MnSb2F8 in C2/m, No. 12 / r2SCAN+U+rVV10 and HSE06 / static permittivity: 13
Al2InN3 in Cc, No. 9 / r2SCAN / static permittivity: 9
chalcopyrite CdSiP2, -2.4% uniaxial strain along [110], other dimensions held / vdW-DF-cx / mean electron mass: 0.33 electron masses
Ag2CuPSe4 in I-4 / r2SCAN / energy above hull: 13 meV/atom / cohesive energy: 3.06 eV/atom / density: 5.57 g/cm³
MnRhO4 in I41md / r2SCAN+U / permittivity at 633 nm (ε1): 8.4 / permittivity at 633 nm (ε2): 8.0
ZrHf5C6 in C2/m, No. 12 / r2SCAN / elastic constant (C11): 494 GPa / elastic constant (C12): 115 GPa / elastic constant (C13): 119 GPa / elastic constant (C22): 494 GPa / elastic constant (C23): 120 GPa / elastic constant (C33): 489 GPa
Sn3Se5 in P-6m2 / r2SCAN+rVV10 / volume: 26 Å³ per atom
IrNi5Hf2 in Pbam, No. 55 / r2SCAN / computed band gap with spin-orbit coupling: 0.00 eV
Ta2SiGe in P2/m, No. 10 / PBEsol / volume: 16 Å³ per atom
CuYS2 in Pnma, No. 62, H_i defect / DD-RSH-CAM / transition level above valence band (+1/-1): 2.01 eV / transition level below conduction band (+1/-1): 1.09 eV
LiInZrSe3 in P21/m / PBEsol / bulk modulus: 32 GPa
Rb3Zn2NiF9 in P-3m1 / r2SCAN+U / hole mass (in the ab plane): 1.3 m_e / hole mass (along c): 1.3 m_e